Computed values

| Compound | Symmetry | Case | experimental value | Method | Remark | Surface electron affinity [eV] |
|---|---|---|---|---|---|---|
| Rb3Ta(O2)4 | I-42m | (110) surface, ending in half a plane of Rb over O, from the bulk band edges | - | HSE06 | - | -0.46 |
| monoclinic Cu$_2$Al$_2$TeS$_3$ | C2, No. 5 | (20$\bar{1}$)-oriented surface, top layer Cu, then S, from the bulk band edges | - | r2SCAN | - | 3.69 |
| CuAu-type InGaAs$_2$ | - | (100)-oriented surface, top layer GaAs, then InAs, from the bulk band edges | - | r2SCAN+rVV10 | - | 4.78 |
| vacancy-ordered double perovskite Rb$_2$TeI$_6$ | P4/mnc, No. 128 | (112)-oriented surface, top layer a half layer of I, then a half layer of I and I, from the bulk band edges | - | r2SCAN+rVV10 | - | 4.53 |
| LiHSO4 | P21/c | (010) surface, ending in LiO over O, from the bulk band edges | - | HSE06 | - | 0.52 |
| cubic ZnIn2S4 | Fd-3m | (211) surface, ending in half a plane of InS2 over ZnInS2, from the bulk band edges | - | HSE06 | - | 5.41 |
| triclinic Bi$_4$O$_7$ | P$\bar{1}$, No. 2 | (110)-oriented surface, top layer Bi, then O, from the bulk band edges | - | HSE06 | - | 3.16 |
| tetragonal Ba$_5$Hf$_4$S$_{13}$ | I4/mmm, No. 139 | (100)-oriented surface, top layer Ba$_5$Hf$_4$S$_{13}$, then Ba$_5$Hf$_4$S$_{13}$, from the bulk band edges | - | r2SCAN+rVV10 | - | 4.09 |
| ilmenite-type ZnSnO3 | R-3 | (0001) surface, ending in Zn over 3 O, from the bulk band edges | - | HSE06 | - | 4.49 |
| orthorhombic K$_2$InCl$_5$·H$_2$O | Pnma, No. 62 | (100)-oriented surface, top layer Cl, then O, from the bulk band edges | - | HSE06 | - | 3.44 |
| glaserite-type K$_3$HoV$_2$O$_8$ | - | (01$\bar{1}$2)-oriented surface, top layer O, then KO, from the bulk band edges | - | r2SCAN | 4f levels left out | 3.00 |
| cubic PbTiO$_3$ | - | (210)-oriented surface, top layer a half layer of PbO, then TiO$_2$, from the bulk band edges | - | HSE06 | - | 3.12 |
| trigonal CsKNaP | P$\bar{3}$m1, No. 164 | (10$\bar{1}$0)-oriented surface, 9.0 Å film | - | r2SCAN+D3(BJ) | - | 1.46 |
| orthorhombic MnGeO$_4$ | Cmmm, No. 65 | (100)-oriented surface, top layer O, then MnGeO$_2$, from the bulk band edges | - | r2SCAN+U | - | 6.99 |
| monoclinic Ca$_2$PtRhO$_6$ | C2/m, No. 12 | (001)-oriented surface, top layer O, then Rh, from the bulk band edges | - | r2SCAN | - | 5.71 |
| cubic Tl$_3$NbSe$_4$ | I$\bar{4}$3m, No. 217 | (110)-oriented surface, top layer a half layer of Tl, then Se, from the bulk band edges | - | HSE06 | - | 2.90 |
| orthorhombic CdZn$_3$Se$_4$ | Amm2, No. 38 | (010)-oriented surface, top layer Se, then 2 Zn, from the bulk band edges | - | r2SCAN+rVV10 | - | 4.44 |
| orthorhombic Sr$_2$Ta$_2$O$_7$ | Cmcm, No. 63 | (100)-oriented surface, top layer Sr$_2$Ta$_2$O$_7$, then Sr$_2$Ta$_2$O$_7$, from the bulk band edges | - | r2SCAN | - | 1.98 |
| Hf3Ni4Sb4 | I-42m | (101) surface, ending in Ni over HfSb and Ni, from the bulk band edges | - | r2SCAN | - | 3.68 |
| orthorhombic ZrSe$_3$ | Cmcm, No. 63 | (110)-oriented surface, top layer Se, then Zr, from the bulk band edges | - | r2SCAN+rVV10 | - | 4.66 |
| rhombohedral MgSnF$_6$ | R$\bar{3}$, No. 148 | (11$\bar{2}$0)-oriented surface, top layer a half layer of F, then a half layer of F and F, from the bulk band edges | - | HSE06 | - | 4.89 |
| monoclinic SrP$_2$ | P2$_1$/c, No. 14 | (11$\bar{1}$)-oriented surface, top layer P, then P and Sr, from the bulk band edges | - | r2SCAN | - | 2.52 |
| lime (CaO) | - | (210)-oriented surface, top layer CaO, then CaO, from the bulk band edges | CaO (Fm-3m): surface electron affinity 0.8 eV (approximate) | r2SCAN | - | 0.20 |
| MgGa2SnAs4 | I-42m | (101) surface, ending in As over Ga, As and Mg, from the bulk band edges | - | HSE06 | - | 4.36 |
| monoclinic Th(C$_2$O$_4$)$_2$·2H$_2$O | C2/c, No. 15 | (011)-oriented surface, top layer 4 O, then O, from the bulk band edges | - | HSE06 | - | 3.30 |
| monoclinic SrCaI$_4$ | P2/m, No. 10 | 2D sheet, 2 layers | - | rVV10 | - | 3.12 |
| monoclinic In$_2$GaP$_2$As | Cm, No. 8 | (010)-oriented surface, 6.1 Å film | - | LDA | - | 4.70 |
| monoclinic PbSnO$_3$ | C2/m, No. 12 | (100)-oriented surface, 12.6 Å film | - | vdW-DF2 | - | 4.68 |
| SrAg2GeF8 | P2/m | (101) surface, ending in F over F, from the bulk band edges | - | HSE06 | - | 3.77 |
| tetragonal Ag$_4$SiO$_4$ | P4$_2$/n, No. 86 | (100)-oriented surface, top layer Ag (out of AgO), then O (out of AgO), Ag, O, Si, O, Ag, AgO, AgO and Ag, from the bulk band edges | - | r2SCAN | - | 4.34 |
| Ruddlesden–Popper Ba$_3$Zr$_2$O$_7$ | - | (112)-oriented surface, top layer Ba (out of BaO), then O (out of BaO) and 2 O, from the bulk band edges | - | r2SCAN | - | 0.54 |
| trigonal BaCa$_2$Br$_6$ | P$\bar{3}$1m, No. 162 | (11$\bar{2}$0)-oriented surface, 3.7 Å film | - | r2SCAN+D3(BJ)+SOC | - | 2.15 |